First-principles data

We ran DFT-PBEsol on the (010) surface of In2AlNP2 [Imm2] (7.9 Å film) and found that its surface energy per unit area is 0.84 J/m².
When the AlCuY(20-21) surface [P-62m, No. 189] is calculated with DFT-r2SCAN, the surface energy per unit area is 1.44 J/m².
When the CuGeSi2Sr2(110) surface [Fmmm, No. 69] is calculated with DFT-r2SCAN, the surface energy per unit area is 0.98 J/m².
We ran DFT-r2SCAN on the AlGd(110) surface [Pbcm, No. 57] (terminated by Gd over Gd and Gd) and found that its surface energy per unit area is 1.16 J/m².
When the BaBi5(100) surface [Immm, No. 71] (7.6 Å film) is calculated with DFT-HSE06 (remark: doubtful: it includes the strain energy of another functional's geometry), the surface energy per unit area is 0.37 J/m².
We ran r2SCAN+rVV10 on the ordered Ge0.8Si0.2Te(10-14) surface [R3m, No. 160] and found that its surface energy per unit area is 0.49 J/m².
We ran DFT-PBEsol on the (10-12) surface of Sc2Hf3BP3 [P63/mcm] and found that its surface energy per unit area is 1.57 J/m².
When the (11-22) surface of LaAl2 [P6/mmm] is calculated with DFT-r2SCAN, the surface energy per unit area is 1.12 J/m².
We ran DFT-HSE06 on the AgK2S4V(010) surface [Fddd, No. 70] (6.4 Å film) and found that its surface energy per unit area is 0.17 J/m².
When the (10-11) surface of Ag2Cu3 [R-3m] (4.7 Å film) is calculated with DFT-r2SCAN, the surface energy per unit area is 1.24 J/m².
We ran r2SCAN+rVV10 on the hafnium molybdate(0001) surface [P-3m1, No. 164] (terminated by O over Mo) and found that its surface energy per unit area is 0.25 J/m².
When the orthorhombic silver indium sulfide(010) surface is calculated with DFT-r2SCAN, the surface energy per unit area is 0.42 J/m².
When the CrF6K2Na(110) surface [Fm-3m, No. 225] (8.8 Å film) is calculated with DFT (LDA) (remark: doubtful: it includes the strain energy of another functional's geometry), the surface energy per unit area is 0.60 J/m².
When the Ba6Bi3O2(101) surface [I4/mmm, No. 139] (terminated by Ba over O) is calculated with r2SCAN+rVV10, the surface energy per unit area is 0.54 J/m².
When the (100) surface of BaAg2In2 [P4/nmm] (9.5 Å film) is calculated with DFT-PBEsol (remark: doubtful: the cells may differ in a second way, such as a distortion that only some of them made, so their differences needn't come from the stated change), the surface energy per unit area is 0.72 J/m².
When the Ag2Cu4Nb3(001) surface [I4/mmm, No. 139] is calculated with DFT-r2SCAN, the surface energy per unit area is 1.10 J/m².